formula, symmetry, theory, remark, result
orthorhombic RhTe4, "Ccce, no. 68", r2SCAN+rVV10, -, net magnetic moment 0.00 μB per formula unit
tetragonal UNiSb2, "P4/nmm, no. 129", MS0, not the ground state, magnetic moment per formula unit 1.83 μB